formula; space group; theory; maximum long-time d-shell magnetic moment in the paramagnetic phase [Bohr magnetons]; highest instantaneous on-site magnetic moment of the d electrons [Bohr magnetons]
Mn10B4GaGe; I422, no. 97; PBEsol+DMFT; 1.740; 2.557